In2Te2S (I41md, no. 109), hole-type charge carriers by r2SCAN+SOC -> Seebeck coefficient at 300 K and a carrier concentration of 1e+18 cm⁻³ 475 μV K⁻¹, Seebeck coefficient at 300 K and a carrier concentration of 1e+19 cm⁻³ 290 μV K⁻¹, Seebeck coefficient at 300 K and a carrier concentration of 1e+20 cm⁻³ 158 μV K⁻¹, Seebeck coefficient at 300 K and a carrier concentration of 1e+21 cm⁻³ 64 μV K⁻¹
Ni2In-type calcium hydride (P63/mmc, no. 194), conduction electrons by HSE06+SOC -> Seebeck coefficient at 300 K and a carrier concentration of 1e+18 cm⁻³ -518 μV K⁻¹, Seebeck coefficient at 300 K and a carrier concentration of 1e+19 cm⁻³ -322 μV K⁻¹, Seebeck coefficient at 300 K and a carrier concentration of 1e+20 cm⁻³ -144 μV K⁻¹, Seebeck coefficient at 300 K and a carrier concentration of 1e+21 cm⁻³ -38 μV K⁻¹